DFT results

HSE06 hybrid DFT predicts that the Alᵢ defect in YAlO₃ (space group Pnma) (remark: further charges may be stable) has a (3+/2+) charge transition level above the VBM of 4.72 eV, a (3+/2+) charge transition level below the CBM of 2.71 eV, a (2+/+) charge transition level above the VBM of 4.81 eV and a (2+/+) charge transition level below the CBM of 2.62 eV.